Simulation summary

HSE06 hybrid DFT predicts that CdAt2 in P-3m1 has a calculated bandgap energy of 2.14 eV. r2SCAN+U gives Ni2SrF6 in P-31m (300 K) a 50% thermal conductivity accumulation frequency of 57 1/cm and a 90% thermal conductivity accumulation frequency of 138 1/cm.